SrPtZnAl (R3m, rhombohedral) | r²SCAN | quadrupole coupling size (Zn) 27.9 MHz | highest NQR line (Zn) 8.37 MHz | field gradient Vzz (Al) 5.00 ×10²¹ V/m² | field gradient's asymmetry (Al) 0.00 | quadrupole coupling size (Al) 17.7 MHz | highest NQR line (Al) 5.31 MHz
Fe₈Pt₆CoPd (P1̄, triclinic) | EAM (force field) | transverse speed of sound in a polycrystal 1.900 km/s | elastic Debye temperature 274.0 K
Y₂AuAg (Fm3̄m, cubic) | HSE06 | volume 24 Å³/atom
In₀.₃₇₅Ga₀.₆₂₅Sb–In₀.₃₇₅Al₀.₆₂₅Sb heterointerface grown on In₀.₂₅Al₀.₇₅Sb(001) | HSE06+SOC | electron barrier from the first layer into the second 0.727 eV | hole barrier from the first layer into the second 0.264 eV | computed first layer's gap 0.257 eV | computed second layer's gap 1.25 eV